InFeLi2O4 in I-4m2, no. 119 by r2SCAN+U -> volume of the conventional unit cell 159.8 Å³, number of formula units Z 2
Ta5TiC3 in R3, no. 146 by PBEsol -> volume of the conventional unit cell (hexagonal axes) 363.3 Å³, number of formula units Z 3
Ni2NaKF6 in Fm-3m, no. 225 by PBE -> volume of the conventional unit cell (40 atoms) 520.0 Å³, volume per atom 13.00 Å³
ZnAl3Au2Sc3 in Cm, no. 8 by PBEsol -> volume of the conventional unit cell (18 atoms) 318.1 Å³
BiTl2NaF6 in P21/c, no. 14 by r²SCAN -> volume of the conventional unit cell 357.6 Å³, number of formula units Z 2
Sc2LaNO2 in P-3m1, no. 164 by mBEEF -> volume of the conventional unit cell (Z = 1) 78.17 Å³
AlTi3P4 in Pm, no. 6 by r2SCAN+rVV10 -> volume of the conventional unit cell 1318 Å³, number of atoms in the cell 80
PbCsSe3 in P-1, no. 2 by PBEsol -> volume of the conventional unit cell (10 atoms) 362.3 Å³, volume per atom 36.23 Å³
Zn4MgTe5 in R3m, no. 160 by r²SCAN -> volume of the conventional unit cell (hexagonal axes) 886.8 Å³, number of atoms in the cell 30, volume per atom 29.56 Å³
La4N2O3 in C2/m, no. 12 by SevenNet-0+D3(BJ) (machine-learned potential) -> volume of the conventional unit cell (18 atoms) 342.8 Å³
TaTiN2 in P4/mmm, no. 123 by r2SCAN+rVV10 -> volume of the conventional unit cell (Z = 1) 40.16 Å³, volume per atom 10.04 Å³
Sc2Si2O7 in P43212 by r2SCAN+rVV10 -> volume of the conventional unit cell 467.7 Å³, number of atoms in the cell 44
Si3Ge5 in P-43m, no. 215 by PET-OMat-S (machine-learned potential) -> volume of the conventional unit cell 179.1 Å³, number of formula units Z 1
CaMg3Bi2N6 in P1 by PET-OMat-S (machine-learned potential) -> volume of the conventional unit cell (Z = 1) 190.2 Å³
Rh5Ti2Hf in Pbam, no. 55 by r²SCAN -> volume of the conventional unit cell (Z = 2) 240.5 Å³
sodium sulfite in P-3, no. 147 by LDA -> volume of the conventional unit cell 147.1 Å³, number of formula units Z 2
GaBiBa2O5 in Pbcm, no. 57 by r2SCAN+U -> volume of the conventional unit cell 583.2 Å³, number of formula units Z 4
W5Ta in Cmmm, no. 65 by EAM (force field) -> volume of the conventional unit cell (Z = 2) 193.6 Å³, volume per atom 16.14 Å³
Al2Ga2BP5 in R3m, no. 160 by PBEsol -> volume of the conventional unit cell (hexagonal axes) 556.3 Å³, number of formula units Z 3
thallium gallium telluride in P3m1, no. 156 by r2SCAN+rVV10 -> volume of the conventional unit cell 267.2 Å³, number of formula units Z 2
Ge3SiO8 in Imm2, no. 44 by rigid-ion Morse (force field) -> volume of the conventional unit cell (48 atoms) 439.1 Å³
RhNiAgIn3 in Amm2 by BEEF-vdW -> volume of the conventional unit cell (Z = 2) 216.7 Å³
MgAs4 in P21/c, no. 14 by r²SCAN -> volume of the conventional unit cell 234.5 Å³, number of formula units Z 2
Sn2TiS6 in R-3, no. 148 by HSE06+D3 -> volume of the conventional unit cell (hexagonal axes, 27 atoms) 603.5 Å³
Ge2Si5C5 in Cm, no. 8 by r²SCAN -> volume of the conventional unit cell 373.4 Å³, number of formula units Z 2
In2PAs in P-4m2, no. 115 by PBEsol -> volume of the conventional unit cell 107.1 Å³, number of atoms in the cell 4, volume per atom 26.77 Å³
Bi4BaTe4 in P-3m1, no. 164 by r2SCAN+rVV10 -> volume of the conventional unit cell 330.1 Å³, number of formula units Z 1
Mn2VTe5 in Pbca by r2SCAN+rVV10 -> volume of the conventional unit cell (64 atoms) 1747 Å³
MnAs2 in I4/mcm, no. 140 by r²SCAN -> volume of the conventional unit cell (12 atoms) 204.7 Å³
MoZr2HfN4 in I4/mmm, no. 139 by PET-OMat-S (machine-learned potential) -> volume of the conventional unit cell 184.3 Å³, number of atoms in the cell 16
VMnAl2 in Imm2 by SCAN+rVV10 -> volume of the conventional unit cell 100.5 Å³, number of formula units Z 2
Na2Si7As6 in C2/m, no. 12 by r2SCAN+rVV10 -> volume of the conventional unit cell 1370 Å³, number of atoms in the cell 60, volume per atom 22.83 Å³